Ta5Mn (Cmmm), -1.5% biaxial strain in the (001) plane
functional: SevenNet-l3i5 (machine-learned potential)
E_strain: 3.918 meV/atom
mean biaxial stress (tension positive): -2.392 GPa

LaFeO3 (Imma), +0.8% biaxial strain in the (001) plane
functional: SevenNet-l3i5 (machine-learned potential)
E_strain: 1.229 meV/atom
mean biaxial stress (tension positive): 1.952 GPa

Sc2Bi2TeSe (P4mm), +1% biaxial strain in the (100) plane
functional: PET-OMAD-S (machine-learned potential)
E_strain: 1.288 meV/atom
mean biaxial stress (tension positive): 0.807 GPa

PdNi2 (P-3m1), +1.5% biaxial strain in the (0001) plane, other dimensions held
functional: PET-OMat-S (machine-learned potential)
E_strain: 7.285 meV/atom
mean biaxial stress (tension positive): 5.949 GPa